DFT results

Q: What does DFT-PBEsol give for a Pb substitutional on Mo (next to 8 Mo) in ordered W0.375Mo0.625 (Im-3m) (on 1 of 20 sublattice sites)?
A: The substitution energy is 2.15 eV.

Task: estimate the r2SCAN+rVV10 result for a N substitutional on O (site 3 of 3) in Ti2FeKO6 (C2/c) (on 1 of 24 sublattice sites) (remark: not the ground state; doubtful: it includes the strain energy of another functional's geometry).
Answer: substitution energy 4.74 eV

Q: What does DFT-r2SCAN give for a Bi substitutional on S (site 1 of 2) in HgSnS2 (P3m1) (on 1 of 18 sublattice sites) (remark: doubtful)?
A: The substitution energy is 2.15 eV.

Q: What does DFT-r2SCAN give for a Tl substitutional on In in MnInScSe3 (Cmcm) (on 1 of 6 sublattice sites) (remark: not the ground state)?
A: The substitution energy is -0.43 eV.

Q: What does mBEEF give for a Ta substitutional on Hf in a sheet of ordered Hf0.5Ti0.5S2 (on 1 of 6 sublattice sites) (remark: doubtful: it includes the strain energy of another functional's geometry)?
A: The substitution energy is 2.12 eV.

Q: What does DFT-r2SCAN give for a Ba substitutional on Cs in PdCs2H2 (I4/mmm) (on 1 of 10 sublattice sites)?
A: The substitution energy is -0.35 eV.

Task: estimate the revTPSS result for Re substituting for Si in FeSi2 (P4/mmm) (1 in 16) (remark: doubtful: it includes the strain energy of another functional's geometry).
Answer: substitution energy 2.26 eV

Task: estimate the r2SCAN+rVV10 result for an Au substitutional on Ni (next to 4 Co, 2 Fe, 2 Mn and 4 Ni) in Ni4Co2FeMn (P-4m2) (on 1 of 16 sublattice sites).
Answer: substitution energy 0.48 eV